First-principles data

GGA-PBEsol run on NbTiRuC (space group P-6m2) finished: intrinsic resistivity at 300 K = 53.7 μΩ·cm
r²SCAN+rVV10 run on K2AgBi (space group Cmcm), at 300 K finished: a-axis lattice thermal conductivity of a single 100 nm grain = 0.57 W/(m K), b-axis lattice thermal conductivity of a single 100 nm grain = 0.52 W/(m K), lattice thermal conductivity along the c axis within a single 100 nm grain = 0.69 W/(m K)
r²SCAN run on In9O8 (space group Fm-3m) finished: net spin moment = 0.00 Bohr magnetons per atom
r²SCAN run on hexagonal ScRh3B2 (space group P6/mmm, #191) finished: volume = 12.6 Å³/atom
r²SCAN run on Fe2CrAl (space group Fm-3m) finished: ε′(633 nm) = 1.5, ε2 at 633 nm = 26
GGA-PBEsol run on triclinic ordered Al2Se2.5S0.5 (space group P1, #1) finished: heat of formation = -0.85 eV per atom
r²SCAN run on ScZrMnCo3 (space group R3m) (remark: metallic, and in good metals electrons carry most of the heat) finished: bulk/shear modulus ratio = 2.49, longitudinal sound velocity = 5.32 km s⁻¹, transverse elastic wave velocity vt = 2.72 km s⁻¹, Debye sound velocity vD = 3.05 km s⁻¹, θ_Debye = 375 K, lower limit of lattice thermal conductivity = 1.0 W/(m K)
r²SCAN run on A15 Zr3Au (space group Pm-3n, #223) finished: SC gap = 0.51 meV, relative spread of the superconducting gap = 36 %, London magnetic penetration depth = 68 nm, coherence length in the superconducting state = 84 nm, renormalized Sommerfeld coefficient γ0(1 + λep) = 15 mJ/(K² mol of formula units), density of states at the Fermi level for both spins = 0.96 per eV per atom
GGA-PBEsol run on YScAgCu (space group P4mm), (110) surface, 9.5 Å film finished: surface energy = 1.19 J/m^2
r²SCAN+U run on triclinic BiNiO(AsO4) (space group P-1, #2) finished: 6s-projected electron count per Bi site in the occupied bands = 1.7, occupied Bi 6s band center relative to the valence band maximum = -8.21 eV, 6p-projected electron count per Bi site in the occupied bands = 1.4, occupied Bi 6p band center relative to the valence band maximum = -3.61 eV, 3d-projected electron count per Ni site in the occupied bands = 8.2, occupied Ni 3d band center relative to the valence band maximum = -2.30 eV
r²SCAN run on monoclinic Pd5Si (space group Cm, #8) finished: unscreened Drude plasma energy = 5.43 eV, unscreened plasma energy (minimum over polarisation directions) = 4.86 eV, −ε1/ε2 at 633 nm = 0.44, solar-weighted absorptance of an optically thick sample = 36 %, VLT (10 nm film) = 28 %, spectral width of the indefinite-permittivity range = 0.00 eV
r²SCAN run on RbAu(SO4)2 (space group P-1) finished: stiffness coefficient c44 = 11.6 GPa, stiffness coefficient c55 = 17.2 GPa, stiffness coefficient c66 = 8.8 GPa, stiffness coefficient c14 = -0.1 GPa, stiffness coefficient c15 = -3.4 GPa, stiffness coefficient c16 = 1.0 GPa
r²SCAN run on tetragonal Ti3Co2Ni (space group P4/mmm, #123) finished: unscreened Drude plasma energy = 3.90 eV, unscreened plasma energy (minimum over polarisation directions) = 1.95 eV, lowest plasmon excitation energy = 15.91 eV, solar-weighted absorptance of an optically thick sample = 47 %, VLT (10 nm film) = 26 %, spectral width of the indefinite-permittivity range = 0.00 eV
r²SCAN run on trigonal Cu2Al3 (space group P-3m1, #164), +1% axial strain in the [11-20] direction finished: electronic density of states near the Fermi level (within about 0.2 eV) = 0.212 states/eV per atom, E_strain = 0.773 meV/atom, σ (uniaxial, tension positive) = 1.668 GPa
HSE run on tetragonal TcAlGe (space group P4/nmm, #129) finished: calculated smallest direct gap = 1.40 eV
r²SCAN+U+rVV10 run on tetragonal RbMnBr2F (space group P4/mmm, #123) finished: electron DOS mass mde = 0.39 mₑ, electron effective density of states (Nc) at room temperature = 6.1e+18 cm⁻³, separation between the lowest conduction band and the next one of the same spin = 0.44 eV, effective mass of holes = 4.8 mₑ, hole DOS effective mass = 14 mₑ, effective valence band density of states (300 K) = 1.4e+21 cm⁻³
r²SCAN run on tetragonal Sc2HfIr3 (space group P4/mmm, #123) finished: EFG tensor eigenvalue Vzz for Sc = -1.03 ×10²¹ V/m², asymmetry parameter of the electric field gradient at Sc = 0.00, absolute value of eQV_zz/h at the scandium nucleus = 5.47 MHz, highest Sc NQR frequency = 1.17 MHz, asymmetry parameter of the electric field gradient at Hf = 0.00
AM05 run on tetragonal TiHg (space group P4/nmm, #129) finished: lowest optical phonon frequency at Γ (imaginary shown as negative) = 40.73 cm⁻¹
r²SCAN run on orthorhombic Ca2NiZn2 (space group Ibam, #72) finished: heat of formation = -0.18 eV per atom
rev-vdW-DF2 run on Pt5Se8Te2 (space group P3m1) finished: electronic density of states near the Fermi level (within about 0.4 eV) = 0.332 states/eV per atom
r²SCAN+rVV10 run on rhombohedral Tl2Hf(BO3)2 (space group R-3m, #166) finished: splitting of the top two valence bands = 0.30 eV
r²SCAN run on LaMg2CrH8 (space group P-3m1) finished: calculated band-gap energy = 0.16 eV
r²SCAN+rVV10 run on orthorhombic NbN2F5 (space group Imm2, #44) finished: electron effective mass along c = 2.1 mₑ, electron effective mass along b = 15 mₑ, a-axis electron effective mass = 21 mₑ
r²SCAN+rVV10 run on monoclinic C4H12N4O6 (space group C2/c, #15) finished: stiffness coefficient c44 = 5.4 GPa, stiffness coefficient c55 = 4.5 GPa, stiffness coefficient c66 = 8.1 GPa, stiffness coefficient c15 = 2.4 GPa, stiffness coefficient c25 = 2.1 GPa, stiffness coefficient c35 = 3.0 GPa
GGA-PBEsol run on rhombohedral BaTiO3, chromium on the titanium site (Cr_Ti), 25% Cr-doped (remark: doubtful) finished: calculated largest eigenvalue gap in the neighborhood of the Fermi level = 0.722 eV; vs measured: undoped BaTiO3 (tetragonal, P4mm): band gap = 3.26 eV (298 K)
r²SCAN+rVV10 run on monoclinic Pt2CrS6 (space group C2/m, #12) finished: stiffness coefficient c46 = 4.7 GPa
r²SCAN run on hexagonal SrLuSi4N7 (space group P6_3mc, #186) finished: splitting of the top two valence bands = 0.32 eV
r²SCAN run on BaCu2S2 (space group I41/amd), (001) surface (remark: may be polar) finished: surface energy = 0.92 J/m^2
r²SCAN run on monoclinic Sc2Mo2C3 (space group C2/m, #12) finished: bulk modulus K = 168 GPa
r²SCAN run on Y2NiIr3P4 (space group P-4m2) finished: unscreened Drude plasma energy = 3.90 eV, unscreened plasma energy (minimum over polarisation directions) = 2.77 eV, lowest plasmon excitation energy = 20.18 eV, solar-weighted absorptance of an optically thick sample = 48 %, VLT (10 nm film) = 38 %, spectral width of the indefinite-permittivity range = 0.00 eV
r²SCAN run on orthorhombic YbCoC2 (space group Amm2, #38) finished: plasma frequency ωp = 1.65 eV, √⟨v_F²⟩ = 1.67 ×10⁵ m/s, bulk resistivity × electron mean free path = 37.4 ×10⁻¹⁶ Ω m², plasma frequency along the direction where it is lowest = 1.35 eV, Drude plasma energy (maximum over directions) = 1.83 eV, best-axis ρλ = 30.3 ×10⁻¹⁶ Ω m²
r²SCAN with HSE06 band edges run on trigonal CaCu2S2 (space group P-3m1, #164), terbium on the calcium site (Tb_Ca), under the most favorable growth conditions for the defect (remark: further charges may be stable) finished: E_f(q = +1, EF = E_VBM) = -0.38 eV, E_f(q = -1, EF = E_VBM) = 4.95 eV